SevenNet-0 (machine-learned potential) run on scheelite-type scandium vanadate (space group I4₁/a, no. 88) finished: lowest zone-centre optic mode frequency (negative when imaginary) = 134.4 cm⁻¹
GGA-PBEsol run on orthorhombic La₂ZrScGe₂ (space group Immm, no. 71), at p = 2 GPa finished: lowest zone-centre optic mode frequency (negative when imaginary) = 67.66 cm⁻¹
PET-MAD-S 1.6 (machine-learned potential) run on WC-type molybdenum phosphide finished: lowest zone-centre optic mode frequency (negative when imaginary) = 340.9 cm⁻¹
SevenNet-l3i5 (machine-learned potential) run on trigonal SrYZn₂Ga₂ (space group P-3m1, no. 164) finished: lowest zone-centre optic mode frequency (negative when imaginary) = 71.17 cm⁻¹